First-principles data

Compound & Space group & System & Functional & Result \\
\hline
TlAl2TeBr5 & No. 2 & - & DD-r2SCANH with spin-orbit coupling & calculated bandgap 5.65 eV \\
BiCdO2Br & No. 12 & - & DFT-r2SCAN & E_f -1.24 eV/atom \\
K3Sr2Y3Se8 & Pm & - & DFT-HSE06 & calculated bandgap 2.09 eV \\
ordered ZnS0.5Se0.5 & No. 156 & -0.8% isotropic strain within the (0001) plane & DFT-PBEsol & atomic volume 20.5 A^3/atom \\
CoFe2TiO6 & No. 146 & start: HSE06 & G0W0@HSE06 & G0W0 quasiparticle band gap with an HSE06 starting point 2.75 eV; minimum direct quasiparticle gap within a single spin channel (G_0W_0, HSE06 starting point) 3.59 eV; energy separation between spin-up and spin-down conduction band minima from one-shot GW on HSE06 0.95 eV; splitting between majority- and minority-spin valence band edges in HSE06-based G0W0 0.76 eV \\
face-centered tetragonal indium & - & +1.5% isotropic strain within the (001) plane & AM05 & in-plane ρλ product 6.910 10⁻¹⁶ Ω m²; ρλ along the c-axis 7.456 10⁻¹⁶ Ω m²; E_strained − E_unstrained 1.512 meV/atom; ⟨σ∥⟩ (tension positive) 0.317 GPa \\
PbSnSe2 & R3m & - & DFT-HSE06 & calculated bandgap 0.40 eV \\
BaZn2O3 & No. 71 & - & DFT-HSE06 & calculated bandgap 3.16 eV \\
GaAl2 & C2/m & - & DFT-PBEsol & lattice parameter a 14.74 Å; lattice constant b 2.935 Å; unit-cell parameter c 4.845 Å; density 4.103 g/cm^3; mean nearest-neighbour (NN) spacing 2.827 Å; lattice angle β of the conventional cell 107.2 degrees \\
tetragonal perovskite lead titanium oxide & - & - & DFT-PBEsol & calculated bandgap 1.65 eV \\
Na2Zn2TeO6 & No. 20 & - & DFT-r2SCAN & density 4.98 g/cm^3; formation energy with respect to competing phases 10 meV/atom; cohesion energy 3.81 eV/atom \\
LiSrBi & No. 62 & - & DFT-HSE06 & calculated direct gap Eg^dir 1.07 eV; density 5.82 g/cm^3; formation energy with respect to competing phases -88 meV/atom \\